Simulation summary

With DFT (PBE), we obtain for hexagonal Co (P6₃/mmc) a unit cell volume of 108.9 Å³, a number of atoms in the cell of 10 and a volume per atom of 10.89 Å³.

With PET-OMAD-S (machine-learned potential), we obtain for tetragonal ScYN₂ (P4/nmm) a unit cell volume of 102.5 Å³, a number of atoms in the cell of 8 and a volume per atom of 12.82 Å³.

Calculations on CdIn2SiO6 (R3) with PET-OMAD-S (machine-learned potential) yield a unit cell volume (hexagonal axes, 30 atoms) of 344.8 Å³ and a volume per atom of 11.49 Å³.

Calculations on orthorhombic Au₃SnBi₂ (Fmmm) with HISS yield a unit cell volume of 594.7 Å³, a number of formula units Z of 4 and a volume per atom of 24.78 Å³.

Calculations on tetragonal MgPt₈ (I4/mmm) with EAM (force field) yield a unit cell volume (Z = 2) of 275.5 Å³ and a volume per atom of 15.30 Å³.

Calculations on tetragonal Na₂HgSI (P4/mmm) with WC yield a unit cell volume (Z = 1) of 148.9 Å³ and a volume per atom of 29.77 Å³.

Calculations on tetragonal Y₃Li₂Ag (P4/mmm) with r²SCAN+D3(BJ)+SOC yield a unit cell volume of 147.6 Å³ and a number of formula units Z of 1.

Calculations on TiNi2Al (Fm-3m) with DFT (PBEsol) yield a unit cell volume of 197.8 Å³, a number of atoms in the cell of 16 and a volume per atom of 12.36 Å³.